DFT results

## Mn3FeB4 (space group Pm)
r2SCAN+rVV10 results
conventional cell volume (Z = 1): 65.69 Å³

## Cs2SbF7 (space group #225)
DFT-r2SCAN results
conventional cell volume (Z = 4): 838.4 Å³